{"compound": "TlI3", "space_group": "Pnma", "method": "r2SCAN+rVV10", "crystal density [g cm⁻³]": 6.16, "crystal binding energy relative to isolated atoms [eV atom⁻¹]": 2.06}
{"compound": "K2MgV4O12", "space_group": "P2_13", "method": "r2SCAN meta-GGA", "crystal density [g cm⁻³]": 3.06, "signed distance to the hull of all other phases (positive above) [meV/atom]": 44, "crystal binding energy relative to isolated atoms [eV atom⁻¹]": 5.52}
{"compound": "CoS3", "space_group": "Pnnm", "method": "r2SCAN+rVV10", "crystal density [g cm⁻³]": 4.20, "signed distance to the hull of all other phases (positive above) [meV/atom]": 0, "crystal binding energy relative to isolated atoms [eV atom⁻¹]": 3.93}
{"compound": "Tl3VO4", "space_group": "P6_3", "method": "r2SCAN meta-GGA", "crystal density [g cm⁻³]": 7.02}
{"compound": "PbPtS2", "space_group": "P4bm", "method": "r2SCAN meta-GGA", "crystal density [g cm⁻³]": 8.74, "crystal binding energy relative to isolated atoms [eV atom⁻¹]": 4.11, "Fermi-level density of states [per eV per atom]": 0.023}
{"compound": "FeBi2", "space_group": "Pnnm", "method": "r2SCAN meta-GGA", "crystal density [g cm⁻³]": 10.39, "signed distance to the hull of all other phases (positive above) [meV/atom]": 310, "crystal binding energy relative to isolated atoms [eV atom⁻¹]": 2.77, "Fermi-level density of states [per eV per atom]": 0.43}
{"compound": "KH4F5", "space_group": "C222_1", "observed": "KH4F5 (scheelite type, I41/a): density = 1.7 g/cm³ (single crystal, X-ray density, single-crystal X-ray diffraction)", "method": "r2SCAN+rVV10", "crystal density [g cm⁻³]": 1.85, "signed distance to the hull of all other phases (positive above) [meV/atom]": 29, "crystal binding energy relative to isolated atoms [eV atom⁻¹]": 3.47}
{"compound": "SmO(OH)", "space_group": "P2_1/m", "method": "vdW-DF-cx", "crystal density [g cm⁻³]": 6.44, "signed distance to the hull of all other phases (positive above) [meV/atom]": -28}